DFT results

* Cr₃FeP₄ (P2₁): DFT-r2SCAN unit cell volume 208.8 Å³, number of atoms in the cell 16
* CdC₂N₂Se₂ (C2/c): DFT-r2SCAN cell volume V 586.5 Å³, number of atoms in the cell 28
* KCaP (P4/nmm): DFT-PBEsol unit cell volume (6 atoms) 181.9 Å³, volume per atom 30.31 Å³
* KLiO (Cmce): DFT-r2SCAN volume of the unit cell 348.8 Å³, number of formula units Z 8
* K₃AgSe₂ (R-3c): r2SCAN+rVV10 unit cell volume (hexagonal axes) 1236 Å³, number of atoms in the cell 36
* Nb₃NiMo₄ (P4/mmm): DFT-PBEsol conventional cell volume (Z = 1) 123.9 Å³, volume per atom 15.49 Å³
* LiCaP (Pnma): optB86b-vdW cell volume 224.2 Å³, number of formula units Z 4
* ZrRuNb₂N₄ (P-6m2): PET-OMAD-S (machine-learned potential) cell volume V 84.73 Å³, number of formula units Z 1
* Ge₂Y₂O₅ (P-3m1): DFT (LDA) unit cell volume (Z = 1) 126.8 Å³
* Ge5Te4Se (I4/mmm): r2SCAN+rVV10 unit cell volume 507.2 Å³, number of formula units Z 2
* Fe3Pt3SbAs2 (P-62m): DFT-PBE cell volume V 141.4 Å³, number of formula units Z 1
* La₂NiCuZn₄ (Amm2): DFT-PBE unit cell volume 306.7 Å³, number of atoms in the cell 16, volume per atom 19.17 Å³
* TiNb₄Pt₃ (Cmmm): DFT-PBEsol cell volume (Z = 2) 257.1 Å³, volume per atom 16.07 Å³
* TaRu3Si2 (P4/mmm): HISS unit-cell volume 78.64 Å³, number of atoms in the cell 6, volume per atom 13.11 Å³
* C₁₄H₈O₂ (P2₁/c): r2SCAN+rVV10 unit-cell volume 437.3 Å³, number of formula units Z 2
* CuBiSe2 (R3m): optB88-vdW unit cell volume (hexagonal axes, Z = 3) 333.8 Å³, volume per atom 27.81 Å³
* Ti₂Bi₅O₁₂ (C2/m): DFT-HSE06 cell volume 529.4 Å³, number of formula units Z 2, volume per atom 13.93 Å³
* titanium(IV) oxide (P3₁21): Buckingham (force field) volume of the conventional unit cell (9 atoms) 192.6 Å³
* chalcopyrite cadmium silicon diarsenide (I-42d): DFT-r2SCAN conventional cell volume (16 atoms) 382.7 Å³, volume per atom 23.92 Å³
* CaBiSbO6 (P312): r2SCAN+rVV10 unit-cell volume (Z = 1) 125.0 Å³, volume per atom 13.89 Å³
* ScCuS2 (R-3m): DFT-HSE06 unit-cell volume (hexagonal axes) 263.6 Å³, number of atoms in the cell 12
* C40 VSi2 (P6422): PET-OMAD-S (machine-learned potential) unit cell volume (9 atoms) 112.0 Å³
* Fe₃Ni₃C₂ (C2): DFT-PBEsol unit cell volume 153.6 Å³, number of formula units Z 2
* Y₂AlSi₂ (Immm): DFT-r2SCAN volume of the unit cell (Z = 2) 203.6 Å³, volume per atom 20.36 Å³
* NbRhSi (Pnma): DFT-r2SCAN cell volume V (12 atoms) 175.6 Å³
* RbIn₂NpI₆ (R3): r2SCAN+U volume of the unit cell (hexagonal axes) 1490 Å³, number of atoms in the cell 30
* Cd₃HgS₂Te₂ (R3m): MACE-MPA-0 (machine-learned potential) unit cell volume (hexagonal axes, 24 atoms) 754.7 Å³, volume per atom 31.45 Å³
* Mg3Ag (P63/mmc): PET-MAD-S 1.6 (machine-learned potential) cell volume 159.4 Å³, number of atoms in the cell 8
* Hf₂Te (I4/mmm): AM05 volume of the conventional unit cell 127.4 Å³, number of atoms in the cell 6
* SrCaBi₄O₈ (Cm): HSE06+D3(BJ) volume of the conventional unit cell 468.7 Å³, number of atoms in the cell 28
* La₄O₃Se₃ (P2/m): MACE-MPA-0 (machine-learned potential) unit cell volume 231.6 Å³, number of atoms in the cell 10
* C8H7SbS2 (P21): r2SCAN+D3(BJ) cell volume (36 atoms) 479.2 Å³